Computed values

Within HSE06 hybrid DFT, Rb2NaInCl4 (space group P2/m) is found to have a unit cell volume (Z = 1) of 260.6 Å³.
Within PET-MAD-S 1.6 (machine-learned potential), Mg3Zn2CdSe3Te3 (space group Cm, monoclinic) is found to have a unit cell volume of 686.7 Å³, a number of formula units Z of 2 and a volume per atom of 28.61 Å³.
Within DFT (PBE), CaZn2N2 (space group P-3m1, trigonal) is found to have a unit cell volume (5 atoms) of 63.05 Å³.
monoclinic Pt3Si was studied in HSE06 hybrid DFT, where its unit cell volume equals 235.4 Å³ and its number of atoms in the cell equals 16.
Within DFT-LDA, AgZr2Al (space group P4/mmm, tetragonal) is found to have a unit cell volume of 72.96 Å³ and a number of formula units Z of 1.
Within r2SCAN meta-GGA, CdHfN2 (space group I41/amd) is found to have a unit cell volume (Z = 4) of 203.0 Å³.
HfW2TiO8 (space group Imm2, orthorhombic) was studied in r2SCAN meta-GGA, where its unit cell volume equals 273.0 Å³ and its number of formula units Z equals 2.
Within vdW-DF-cx, SrPb2O2Cl2 (space group C2/m) is found to have a unit cell volume of 340.4 Å³ and a number of formula units Z of 2.